According to PET-OMAD-S (machine-learned potential), HfAl2SrO6 (P4/mmm, no. 123) has a volume of the conventional unit cell of 99.21 Å³ and a number of formula units Z of 1.
According to vdW-DF3-opt2, Au2SiSe3 (Cmc21, no. 36) (remark: doubtful: it relaxed to a cell whose proportions differ from the given one's by over 8%) has a volume of the conventional unit cell of 599.7 Å³ and a number of formula units Z of 4.
According to LAK, Heusler AlCo2Nb (Fm-3m, no. 225) has a volume of the conventional unit cell of 218.6 Å³, a number of atoms in the cell of 16 and a volume per atom of 13.66 Å³.
At the MS2 level, RuAg (P4/mmm, no. 123) (remark: doubtful) shows a volume of the conventional unit cell (2 atoms) of 30.32 Å³.
According to HSE06, Sn6O (P-31m, no. 162) has a volume of the conventional unit cell of 168.9 Å³ and a number of formula units Z of 1.
At the WC level, Zn2CdMg2Se5 (I-4m2, no. 119) shows a volume of the conventional unit cell of 500.3 Å³ and a number of formula units Z of 2.
According to r2SCAN, AlGaNP (R3m, no. 160) has a volume of the conventional unit cell (hexagonal axes, Z = 6) of 367.6 Å³.
According to rev-vdW-DF2, B2NAs (P-6m2, no. 187) has a volume of the conventional unit cell of 53.68 Å³ and a number of formula units Z of 1.